Simulation summary

At the r²SCAN+rVV10 level, the (0001) surface of CdI2-type SiS<sub>2</sub> (#164) shows a VBM depth below vacuum of 6.76 eV.